DFT results

* GaSb/In0.1875Ga0.8125P0.125Sb0.875 heterojunction, coherently strained to (001)-oriented InAs: HSE06+SOC CBO (In0.1875Ga0.8125P0.125Sb0.875 − GaSb) -0.177 eV, VBO (GaSb − In0.1875Ga0.8125P0.125Sb0.875) 0.043 eV, theoretical bandgap of GaSb 0.610 eV, theoretical bandgap of In0.1875Ga0.8125P0.125Sb0.875 0.477 eV